Computed values

1. CoCu6 (Fmmm): r2SCAN meta-GGA (remark: another spin order may be lower) total magnetic moment per formula unit 1.83 μB
2. CsKBa2F6 (P21/m): r2SCAN meta-GGA total magnetic moment per formula unit 0.00 μB